r²SCAN run on Br6ScSnTl [P312, trigonal], +1.5% uniaxial strain along [1-100], other dimensions held finished: E(ε) − E(0) = 0.732 meV per atom, σ (uniaxial, tension positive) = 0.428 GPa
MACE-MPA-0 (machine-learned potential) run on ordered Cs0.25Rb0.25Li0.5I [Imm2, orthorhombic], -2% biaxial strain in the (100) plane finished: E(ε) − E(0) = 2.116 meV per atom, avg. in-plane stress (+ = tension) = -0.405 GPa
PET-MAD-S 1.6+D3(BJ) (machine-learned potential) run on ordered Sc0.5In0.25Ga0.25N [Cmmm, orthorhombic], +3.6% biaxial strain in the (100) plane finished: E(ε) − E(0) = 39.61 meV per atom, avg. in-plane stress (+ = tension) = 15.00 GPa
TM run on TiSi2C3 [P3m1], -1% uniaxial strain along [0001] finished: E(ε) − E(0) = 1.400 meV per atom, σ (uniaxial, tension positive) = -3.942 GPa
r²SCAN run on GeO8Si2Ti [Immm, orthorhombic], -0.8% biaxial strain in the (001) plane finished: E(ε) − E(0) = 2.945 meV per atom, avg. in-plane stress (+ = tension) = -6.804 GPa
PBEsol run on CSi4 [Imm2], +3% biaxial strain in the (001) plane finished: E(ε) − E(0) = 17.05 meV per atom, avg. in-plane stress (+ = tension) = 5.834 GPa
LDA run on ordered Ba0.5Ca0.5As [P-6m2, hexagonal], +1% uniaxial strain along [1-100] finished: E(ε) − E(0) = 0.538 meV per atom, σ (uniaxial, tension positive) = 0.591 GPa
LDA run on Al2BP3 [I-4m2], +4.5% shear strain between [001] and [110] finished: E(ε) − E(0) = 7.605 meV per atom, shearing stress (τ) = 3.185 GPa
PBEsol run on Ba3HfO9Zr2 [P-3m1, trigonal], +2.25% shear strain between [0001] and [11-20] finished: E(ε) − E(0) = 2.562 meV per atom, shearing stress (τ) = 2.512 GPa
r²SCAN run on In3Ga2AsSb4 [R3m], -1.5% uniaxial strain along [0001] finished: E(ε) − E(0) = 1.937 meV per atom, σ (uniaxial, tension positive) = -1.318 GPa
r²SCAN run on ordered Ga0.75Al0.25P0.5As0.5 [P3m1, trigonal], +2.4% uniaxial strain along [1-100], other dimensions held finished: E(ε) − E(0) = 5.804 meV per atom, σ (uniaxial, tension positive) = 3.536 GPa
SevenNet-0 (machine-learned potential) run on ordered Ta0.5Nb0.5W [Pmmm, orthorhombic], -1.5% biaxial strain in the (001) plane finished: E(ε) − E(0) = 5.552 meV per atom, avg. in-plane stress (+ = tension) = -3.542 GPa
r²SCAN run on ordered Sc0.25Ga0.25Al0.5N [Cm, monoclinic], -1% uniaxial strain along [001] finished: E(ε) − E(0) = 0.850 meV per atom, σ (uniaxial, tension positive) = -2.221 GPa
PET-OMAD-S+D3(BJ) (machine-learned potential) run on wolframite-type MgO4W, -1.5% uniaxial strain along [010] finished: E(ε) − E(0) = 1.228 meV per atom, σ (uniaxial, tension positive) = -2.501 GPa
PET-MAD-S 1.6+D3(BJ) (machine-learned potential) run on beta-HgS, -1% uniaxial strain along [001] finished: E(ε) − E(0) = 0.131 meV per atom, σ (uniaxial, tension positive) = -0.151 GPa
r²SCAN run on HTeY [P-6m2, hexagonal], -3.6% uniaxial strain along [0001], other dimensions held finished: E(ε) − E(0) = 12.95 meV per atom, σ (uniaxial, tension positive) = -5.936 GPa
r²SCAN run on Ni5U [F-43m, cubic], +3% biaxial strain in the (001) plane, other dimensions held finished: E(ε) − E(0) = 29.73 meV per atom, avg. in-plane stress (+ = tension) = 11.78 GPa
PET-OMat-S (machine-learned potential) run on Ni3Pt4W2 [C2/m, monoclinic], -1.2% uniaxial strain along [100] finished: E(ε) − E(0) = 1.450 meV per atom, σ (uniaxial, tension positive) = -2.791 GPa
WC run on CdS4Se2Zn5 [P3m1, trigonal], +1.12% shear strain between [11-20] and [1-100] finished: E(ε) − E(0) = 0.208 meV per atom, shearing stress (τ) = 0.272 GPa
PET-OMAD-S (machine-learned potential) run on D022 Ni3V, +1.5% biaxial strain in the (001) plane, other dimensions held finished: E(ε) − E(0) = 7.062 meV per atom, avg. in-plane stress (+ = tension) = 6.706 GPa
AIREBO (force field) run on cubic diamond (C), -1.5% uniaxial strain along [110], other dimensions held finished: E(ε) − E(0) = 5.608 meV per atom, σ (uniaxial, tension positive) = -21.61 GPa
GFN1-xTB (tight binding) run on ordered Al0.625Ga0.375P0.5As0.5 [P1, triclinic], -3% uniaxial strain along [100] finished: E(ε) − E(0) = 4.562 meV per atom, σ (uniaxial, tension positive) = -2.506 GPa
GFN1-xTB (tight binding) run on epsilon-CoSi, +3% uniaxial strain along [111], other dimensions held finished: E(ε) − E(0) = 8.395 meV per atom, σ (uniaxial, tension positive) = 7.412 GPa
PET-OMat-S (machine-learned potential) run on AlAs2B3P2 [P3m1, trigonal], -2% biaxial strain in the (0001) plane finished: E(ε) − E(0) = 8.857 meV per atom, avg. in-plane stress (+ = tension) = -4.790 GPa